Calculated properties

Mg₂MnAsO₆ [#1]
functional: r²SCAN+U
P_s: 72.3 μC cm⁻²
upper bound on the polarization switching barrier: 76.2 meV atom⁻¹

Sr₂Pb₂CuFeO₆ [#30]
functional: r²SCAN+U
P_s: 15.4 μC cm⁻²
upper bound on the polarization switching barrier: 2.2 meV atom⁻¹
upper bound to the double-well depth of the polar distortion: 2.2 meV atom⁻¹
upper limit of the intrinsic coercive field: 2.3 MV/cm
excess energy of the non-polar reference phase over the polar crystal: 2.2 meV atom⁻¹

BaSrAl₄O₈ [#44]
functional: DFT (r2SCAN)
P_s: 84.3 μC cm⁻²
upper bound on the polarization switching barrier: 118 meV atom⁻¹
upper bound to the double-well depth of the polar distortion: 114 meV atom⁻¹
upper limit of the intrinsic coercive field: 44.2 MV/cm
excess energy of the non-polar reference phase over the polar crystal: 114 meV atom⁻¹

wurtzite CdO [P63mc]
functional: DFT (r2SCAN)
P_s: 59.3 μC cm⁻²
upper bound on the polarization switching barrier: 34.2 meV atom⁻¹
upper bound to the double-well depth of the polar distortion: -29.6 meV atom⁻¹
upper limit of the intrinsic coercive field: 11.6 MV/cm
excess energy of the non-polar reference phase over the polar crystal: -29.6 meV atom⁻¹

ZnIn₂TiO₆ [#146]
functional: DFT (r2SCAN)
P_s: 109 μC cm⁻²
upper bound on the polarization switching barrier: 101 meV atom⁻¹
upper bound to the double-well depth of the polar distortion: 69.7 meV atom⁻¹
upper limit of the intrinsic coercive field: 45.7 MV/cm
excess energy of the non-polar reference phase over the polar crystal: 69.7 meV atom⁻¹

rubidium copper trichloride [#15]
functional: DFT (r2SCAN)
P_s: 0.0 μC cm⁻²